Calculated properties

Mg₃₁ZnO₃₂ in Pm3̄m, at 600 K; DFT (r2SCAN); 50% thermal conductivity accumulation frequency: 72 1/cm; 90% thermal conductivity accumulation frequency: 377 1/cm
MnAl₂Te₄ in I4̄, at 600 K; r2SCAN+rVV10; 50% thermal conductivity accumulation frequency: 32 1/cm; 90% thermal conductivity accumulation frequency: 74 1/cm
SrCa₃Si₂ in Pmc2₁, at 300 K; DFT (r2SCAN); 50% thermal conductivity accumulation frequency: 49 1/cm; 90% thermal conductivity accumulation frequency: 175 1/cm
Sr2Ag(BO3)2 in C2/m, at 600 K; DFT (r2SCAN); 50% thermal conductivity accumulation frequency: 65 1/cm; 90% thermal conductivity accumulation frequency: 320 1/cm
o-lutetium manganite, at 300 K; r2SCAN+U; 50% thermal conductivity accumulation frequency: 63 1/cm; 90% thermal conductivity accumulation frequency: 394 1/cm
gamma-boron, at 300 K; DFT (r2SCAN); 50% thermal conductivity accumulation frequency: 146 1/cm; 90% thermal conductivity accumulation frequency: 341 1/cm
alpha-As2Te3 in C2/m, at 300 K; r2SCAN+rVV10; 50% thermal conductivity accumulation frequency: 32 1/cm; 90% thermal conductivity accumulation frequency: 106 1/cm
Ca₃Al₃SbSi₂O₁₄ in P321, at 300 K; DFT (r2SCAN); 50% thermal conductivity accumulation frequency: 116 1/cm; 90% thermal conductivity accumulation frequency: 487 1/cm
zinc tellurite in Pbca, at 300 K; DFT (r2SCAN); 50% thermal conductivity accumulation frequency: 34 1/cm; 90% thermal conductivity accumulation frequency: 128 1/cm
platinum sesquisulfide in R3̄m, at 600 K; r2SCAN+rVV10; 50% thermal conductivity accumulation frequency: 87 1/cm; 90% thermal conductivity accumulation frequency: 130 1/cm
SrY₂Si₃O₁₀ in P1̄, at 300 K; DFT (r2SCAN); 50% thermal conductivity accumulation frequency: 62 1/cm; 90% thermal conductivity accumulation frequency: 175 1/cm
platinum, at 600 K; DFT (r2SCAN); 50% thermal conductivity accumulation frequency: 89 1/cm; 90% thermal conductivity accumulation frequency: 139 1/cm
angelellite (Fe4O3(AsO4)2) in P-1, at 300 K; r2SCAN+U; 50% thermal conductivity accumulation frequency: 67 1/cm; 90% thermal conductivity accumulation frequency: 170 1/cm
Ti2GeSi3 in Pmmn, at 300 K; DFT (r2SCAN); 50% thermal conductivity accumulation frequency: 142 1/cm; 90% thermal conductivity accumulation frequency: 288 1/cm
copper molybdate-III, at 300 K; DFT (r2SCAN); 50% thermal conductivity accumulation frequency: 66 1/cm; 90% thermal conductivity accumulation frequency: 256 1/cm
CaMnOS in Cmc2₁, at 300 K; DFT (r2SCAN); 50% thermal conductivity accumulation frequency: 61 1/cm; 90% thermal conductivity accumulation frequency: 179 1/cm
KV₅Se₈ in Cm, at 600 K; DFT (r2SCAN); 50% thermal conductivity accumulation frequency: 40 1/cm; 90% thermal conductivity accumulation frequency: 103 1/cm
SrCaTi₂Ge₂O₁₀ in P2₁, at 300 K; DFT (r2SCAN); 50% thermal conductivity accumulation frequency: 65 1/cm; 90% thermal conductivity accumulation frequency: 324 1/cm
Ga3AlN4 in P-43m, at 300 K; DFT (r2SCAN); 50% thermal conductivity accumulation frequency: 107 1/cm; 90% thermal conductivity accumulation frequency: 174 1/cm
Be₂SnGeAs₄ in I4̄, at 300 K; DFT (r2SCAN); 50% thermal conductivity accumulation frequency: 52 1/cm; 90% thermal conductivity accumulation frequency: 124 1/cm
CuMnCrS₄ in Imma, at 600 K; DFT (r2SCAN); 50% thermal conductivity accumulation frequency: 50 1/cm; 90% thermal conductivity accumulation frequency: 130 1/cm
MgAl₂TeSe₃ in P1, at 600 K; r2SCAN+rVV10; 50% thermal conductivity accumulation frequency: 40 1/cm; 90% thermal conductivity accumulation frequency: 97 1/cm
Cd₂OSe in Cmc2₁, at 300 K; DFT (r2SCAN); 50% thermal conductivity accumulation frequency: 38 1/cm; 90% thermal conductivity accumulation frequency: 137 1/cm
MgCdTe₂ in Pm, at 300 K; r2SCAN+rVV10; 50% thermal conductivity accumulation frequency: 22 1/cm; 90% thermal conductivity accumulation frequency: 54 1/cm
AlGeSe in R3̄m, at 300 K; r2SCAN+rVV10; 50% thermal conductivity accumulation frequency: 55 1/cm; 90% thermal conductivity accumulation frequency: 119 1/cm
fluorite-type AuIn₂, at 300 K; DFT (r2SCAN); 50% thermal conductivity accumulation frequency: 33 1/cm; 90% thermal conductivity accumulation frequency: 100 1/cm
BaP in P6̄2m, at 300 K; r2SCAN+rVV10; 50% thermal conductivity accumulation frequency: 37 1/cm; 90% thermal conductivity accumulation frequency: 87 1/cm
Cu₂ZnO₃ in Pmmn, at 300 K; DFT (r2SCAN); 50% thermal conductivity accumulation frequency: 66 1/cm; 90% thermal conductivity accumulation frequency: 235 1/cm
AgMn₃O₈ in C2/m, at 600 K; r2SCAN+U; 50% thermal conductivity accumulation frequency: 59 1/cm; 90% thermal conductivity accumulation frequency: 227 1/cm
niobium pyrophosphate in P2₁, at 600 K; DFT (r2SCAN); 50% thermal conductivity accumulation frequency: 62 1/cm; 90% thermal conductivity accumulation frequency: 312 1/cm
CaScAlSiO₆ in C2, at 600 K; DFT (r2SCAN); 50% thermal conductivity accumulation frequency: 82 1/cm; 90% thermal conductivity accumulation frequency: 281 1/cm
Hf₂ZrPt₄Sb₄ in I4̄2m, at 300 K; DFT (r2SCAN); 50% thermal conductivity accumulation frequency: 41 1/cm; 90% thermal conductivity accumulation frequency: 92 1/cm